Calculated properties

At the MS0 level, BeAg₂SnS₄ (space group I-42m) shows a cell volume V of 338.3 Å³ and a number of atoms in the cell of 16.

At the optB86b-vdW level, KLa₅Bi₄Te₂ (space group P-3m1) shows a cell volume V (12 atoms) of 440.3 Å³.

At the hybrid DFT (HSE06) level, monoclinic Cu₂SiS₃ shows a cell volume V of 427.6 Å³, a number of formula units Z of 4 and a volume per atom of 17.82 Å³.

According to DFT-PBEsol, BaPtBi (space group P-6m2) has a cell volume V of 90.60 Å³ and a number of formula units Z of 1.

At the DFT-PBEsol level, Co₂NiAg (space group P3m1) shows a cell volume V of 96.70 Å³ and a number of atoms in the cell of 8.

According to DFT (LDA), IrHf2TaO8 (space group Cmm2) has a cell volume V of 278.7 Å³ and a number of formula units Z of 2.

At the DFT (r2SCAN) level, ScCu₄P₂ (space group R-3m) shows a cell volume V (hexagonal axes) of 281.2 Å³ and a number of atoms in the cell of 21.

At the BEEF-vdW level, YNiGe3 (space group Cmmm) shows a cell volume V of 371.4 Å³, a number of formula units Z of 4 and a volume per atom of 18.57 Å³.